| Compound | Symmetry | Method | Electron eff. mass (ab plane) [m₀] | c-axis electron effective mass [m₀] |
|---|---|---|---|---|
| IrTe2Br | #160 | r2SCAN+rVV10 | 1.2 | 0.34 |